Simulation summary

According to r2SCAN+U, Tutton salt Tl2Cu(SO4)2·6H2O has a sizes of spin moments (with spin-orbit coupling, Cu) of 0.78 μB and a net spin moment (with spin-orbit coupling) of 1.00 μB per formula unit.